1. F-43m GaSb(110)/Fm-3m KI(110) interface: r2SCAN+rVV10 work of separation 0.20 J/m², shortest distance across 2.76 Å, interface dipole 0.92 eV
2. F-43m ZnTe(100)/Fm-3m MnO(100) interface: r2SCAN+rVV10 work of separation 0.789 J/m², shortest distance across 2.01 Å, interface dipole 1.09 eV
3. TaN-terminated tungsten carbide-structured TaN(10−11) with a Ni(111) overlayer: r2SCAN+rVV10 work of separation 3.77 J/m², work of adhesion (at most twice the metal's surface energy) 3.77 J/m², contact angle 58 degrees, spacing 1.92 Å
4. Ta₂O₅(111) with a TiN(001) overlayer: r2SCAN+rVV10 (remark: this method failed a lab check: a work of adhesion's change between two substrates) work of separation 1.34 J/m², work of adhesion (at most twice the metal's surface energy) 1.34 J/m², contact angle 104 degrees
5. P63/mmc ZrNi3(0001) on P42/mnm TiO2(101): r2SCAN+rVV10 (remark: this method failed a lab check: work of separation) work of separation 2.12 J/m²
6. I4/mmm Rb₂CaH₄(001)/P6₃/mmc MoTe₂(0001) interface: r2SCAN+rVV10 work of separation 0.245 J/m², shortest distance across 3.65 Å, interface dipole -0.580 eV
7. R-3m LiPb(11-20)/R3m InSe(0001) interface: r2SCAN+rVV10 (remark: this method failed a lab check: work of separation) work of separation 0.39 J/m²
8. Nb(110) on Al2O3(100) (β-gallia structure): r2SCAN+rVV10 (remark: this method failed a lab check: a work of adhesion's change between two substrates) work of separation 0.84 J/m², work of adhesion (at most twice the metal's surface energy) 0.84 J/m², contact angle 131 degrees
9. P6₃mc InN(11-20)/F-43m VFeSb(110) interface: r2SCAN+rVV10 work of separation 2.39 J/m², shortest distance across 1.78 Å, interface dipole 0.35 eV
10. Fm-3m Pt(111)/P-6m2 WC(11-20) interface, fit 4: r2SCAN+rVV10 work of separation 4.85 J/m², shortest distance across 2.02 Å, contact potential 1.06 eV
11. R-3m BaGeF₆(10-10)/Fd-3m Lu₂Ti₂O₇(100) interface: r2SCAN+rVV10 work of separation 1.01 J/m², shortest distance across 2.37 Å, interface dipole 0.46 eV
12. Im-3m Nb(100)/Pbcn BiVO₄(010) interface: r2SCAN+rVV10 (remark: this method failed a lab check: work of separation) work of separation 2.73 J/m²
13. I-42d CuInSe₂(110)/Fm-3m Li₂S(110) interface: r2SCAN+rVV10 work of separation 1.03 J/m², shortest distance across 2.30 Å, interface dipole 1.14 eV
14. C2/m NbAs₂(20-1)/P2/c LuTaO₄(11-1) interface: r2SCAN+rVV10 (remark: this method failed a lab check: work of separation) work of separation 0.896 J/m²
15. Fm-3m Rh(100)/I4₁/a SrMoO₄(001) interface: r2SCAN+rVV10 (remark: this method failed a lab check: work of separation) work of separation 1.11 J/m²
16. Fm-3m NiSi₂(110)/Fm-3m NaCl(100) interface: r2SCAN+rVV10 (remark: this method failed a lab check: work of separation) work of separation 0.281 J/m²
17. P-3m1 Pr₂O₃(01-11)/Fd-3m Ge(111) interface, fit 2: r2SCAN+rVV10 work of separation 1.59 J/m², shortest distance across 1.86 Å, interface dipole -2.19 eV
18. P4/mmm Sr₂Nb₅O₉(001)/Cmc2₁ Si₂N₂O(010) interface: r2SCAN+rVV10 (remark: this method failed a lab check: work of separation) work of separation 2.18 J/m²
19. Pnma Co₂Si(001)/Pnma Ca₂Si(001) interface: r2SCAN+rVV10 (remark: this method failed a lab check: work of separation) work of separation 2.32 J/m²
20. MoC(10−11) with a TiN(001) overlayer: r2SCAN+rVV10 work of separation 2.31 J/m², work of adhesion (at most twice the metal's surface energy) 2.31 J/m², contact angle 73 degrees, spacing 2.20 Å
21. Pmmn Cu₃Ge(100)/Fm-3m Cu(111) interface: r2SCAN+rVV10 work of separation 2.99 J/m², shortest distance across 2.54 Å, contact potential -0.0924 eV
22. Pnma IrSi(101) on Fm-3m Cu(110), fit 4: r2SCAN+rVV10 work of separation 3.06 J/m², shortest distance across 2.22 Å, contact potential 0.654 eV
23. Fm-3m Rb₂PtCl₆(111)/Fm-3m Rb₂SnCl₆(111) interface: r2SCAN+rVV10 work of separation 0.347 J/m², shortest distance across 3.48 Å, interface dipole 0.0227 eV
24. Fm-3m ScB12(100) on Fm-3m Cu(100), fit 3: r2SCAN+rVV10 work of separation 2.81 J/m², shortest distance across 2.00 Å, contact potential 0.424 eV